First-principles data

BaZn₂N₂ (P3̄m1) by DFT-HSE06 → unit cell volume (5 atoms) 73.43 Å³
ZnY2 (P4/mmm) by DFT-PBEsol → unit cell volume 149.7 Å³, number of formula units Z 2